Simulation summary

Crystal & Space group & Method & Result \\
\hline
indium aluminum telluride (InAlTe$_2$) & Cc, No. 9 & DFT-LDA & volume of the unit cell 457.1 Å³; number of formula units Z 4 \\
Al$_2$AsSb & P$\bar{4}$m2, No. 115 & MS2 & unit cell volume 104.0 Å³; number of formula units Z 1 \\
copper manganese vanadium oxide (CuMnVO$_4$) & Cmcm, No. 63 & r2SCAN+U & conventional cell volume (28 atoms) 325.6 Å³ \\
tin telluride (SnTe) & P6$_3$/mmc, No. 194 & r2SCAN+rVV10 & unit cell volume 128.8 Å³; number of formula units Z 2 \\
cubic Na$_3$SbSe$_4$ & - & PBE+D3(BJ) & volume of the unit cell (Z = 2) 405.9 Å³ \\
cubic BAs & - & optB88-vdW & unit cell volume (Z = 4) 112.0 Å³ \\
Sr$_2$Pt$_2$Cd intermetallic & Immm, No. 71 & r²SCAN & unit cell volume 249.3 Å³; number of atoms in the cell 10 \\
Al$_2$In$_2$NP$_3$ & Amm2, No. 38 & PET-MAD-S 1.6 (machine-learned potential) & unit cell volume (16 atoms) 321.4 Å³ \\
Ga$_3$P$_2$As & P3m1, No. 156 & PBEsol+D3(BJ)-ATM & cell volume 122.5 Å³; number of atoms in the cell 6 \\
In$_2$PAs & P$\bar{4}$m2, No. 115 & GFN1-xTB (tight binding) & unit cell volume 109.0 Å³; number of atoms in the cell 4 \\
Au$_2$BeSiC$_2$ & P$\bar{6}$m2, No. 187 & r2SCAN+rVV10 & unit-cell volume (Z = 1) 80.44 Å³; volume per atom 13.41 Å³ \\
wurtzite GaAs & P63mc & r²SCAN & cell volume V 91.08 Å³; number of atoms in the cell 4 \\
InPbIBr$_2$ & P$\bar{1}$, No. 2 & BEEF-vdW & unit cell volume 443.5 Å³; number of formula units Z 2 \\
rock-salt SrO & Fm$\bar{3}$m, No. 225 & rigid-ion Morse (force field) & volume of the unit cell (8 atoms) 136.2 Å³ \\
barium strontium vanadium oxide (BaSr$_3$V$_2$O$_8$) & Amm2, No. 38 & GGA-PBEsol & cell volume (28 atoms) 371.8 Å³ \\
Ni$_2$AgIn$_2$ intermetallic & P3m1, No. 156 & r²SCAN & unit-cell volume (5 atoms) 84.66 Å³ \\